First-principles data

With r2SCAN, we obtain for monoclinic Zr5TiPt4Ni2 (No. 6) a unit cell volume of 214.0 Å³, a number of atoms in the cell of 12 and a volume per atom of 17.84 Å³.
With HSE06, we obtain for orthorhombic Cd4SeSPo2 (No. 42) a volume of the unit cell of 1040 Å³, a number of formula units Z of 4 and a volume per atom of 32.48 Å³.
Calculations on PtAg3 (Pm-3m) with AM05 yield a cell volume V (4 atoms) of 64.21 Å³ and a volume per atom of 16.05 Å³.
Calculations on YNi2Zn (Pmma) with PBEsol yield a volume of the unit cell (8 atoms) of 124.3 Å³.